r2SCAN run on chalcopyrite AgAlS2 [I-42d], excess electron self-trapped as a small polaron (remark: no self-trapped carrier was found) finished: trapping energy = 0.00 eV
r2SCAN run on Na6Be8O11 [P-1] finished: conduction-band Fröhlich electron–phonon coupling constant = 4.02, binding energy of the electron polaron = 218 meV, electron effective mass including polaronic renormalisation = 1.5 mₑ, Fröhlich coupling constant α for holes = 10.5, average LO phonon energy = 51 meV